Simulation summary

| Formula | Symmetry | Theory | Remark | Result |
|---|---|---|---|---|
| Ti3Si | Fm-3m, no. 225 | HSE06 | - | conventional cell volume (Z = 4) 246.5 Å³; volume per atom 15.41 Å³ |
| AgCuZn2 | I-4m2, no. 119 | PBEsol | - | conventional cell volume (8 atoms) 110.5 Å³ |
| Sn3Se2I2 | C2/m, no. 12 | LDA | doubtful: it relaxed to a cell whose proportions differ from the given one's by over 8% | conventional cell volume (14 atoms) 451.7 Å³ |
| LaAuO2 | R-3m, no. 166 | PBEsol | - | conventional cell volume (hexagonal axes, 12 atoms) 227.0 Å³ |
| Sc6WO12 | R-3, no. 148 | r2SCAN+rVV10 | - | conventional cell volume (hexagonal axes) 640.5 Å³; number of formula units Z 3 |
| BeCdGe2As4 | I-4, no. 82 | r2SCAN+rVV10 | - | conventional cell volume (Z = 2) 354.9 Å³ |
| TiCrC2 | P6_3/mmc, no. 194 | r2SCAN | - | conventional cell volume 72.80 Å³; number of formula units Z 2 |
| ordered Cs0.5Li0.5Ge | Fd-3m, no. 227 | r2SCAN | - | conventional cell volume 2006 Å³; number of atoms in the cell 64; volume per atom 31.34 Å³ |
| Y2NiRhO6 | P2_1/c, no. 14 | r2SCAN+U | - | conventional cell volume 225.0 Å³; number of formula units Z 2 |
| CsPd2P2 | I4/mmm, no. 139 | r2SCAN+rVV10 | - | conventional cell volume 236.3 Å³; number of formula units Z 2 |
| Au5Cu3 | I4mm | EAM (force field) | - | conventional cell volume 235.0 Å³; number of formula units Z 2 |
| Co3CuAl2 | P3m1, no. 156 | EAM (force field) | doubtful: it relaxed to a cell whose proportions differ from the given one's by over 8% | conventional cell volume (6 atoms) 77.45 Å³; volume per atom 12.91 Å³ |
| TaSiC2 | P3m1, no. 156 | SevenNet-0 (machine-learned potential) | - | conventional cell volume (8 atoms) 97.92 Å³ |
| TiNb5N6 | Cmmm | SevenNet-0 (machine-learned potential) | - | conventional cell volume (Z = 2) 264.8 Å³ |
| RbBi2F7 | C2/m, no. 12 | r2SCAN | - | conventional cell volume 353.6 Å³; number of formula units Z 2 |
| La3CuO2S3 | Pnma, no. 62 | r2SCAN | - | conventional cell volume 695.9 Å³; number of atoms in the cell 36; volume per atom 19.33 Å³ |
| TaFeP | Pnma | r2SCAN | - | conventional cell volume (12 atoms) 149.5 Å³; volume per atom 12.46 Å³ |
| monoclinic KClO3 | P21/m | PBEsol | - | conventional cell volume (Z = 2) 174.0 Å³; volume per atom 17.40 Å³ |
| Cu2NI | C2, no. 5 | RPBE | - | conventional cell volume (8 atoms) 174.9 Å³ |
| Sc4In3N7 | C2/m, no. 12 | PBEsol | - | conventional cell volume 329.2 Å³; number of atoms in the cell 28 |
| TlBa2F7 | P2_12_12_1, no. 19 | r2SCAN | - | conventional cell volume (40 atoms) 657.2 Å³ |
| Cs2Li2Pt3Ga4 | P-3m1, no. 164 | PBE | - | conventional cell volume (Z = 1) 286.6 Å³ |
| RbAu3S2 | P-3m1, no. 164 | r2SCAN | - | conventional cell volume 169.2 Å³; number of atoms in the cell 6 |
| hcp Fe | - | PET-OMat-S (machine-learned potential) | - | conventional cell volume 20.41 Å³; number of atoms in the cell 2 |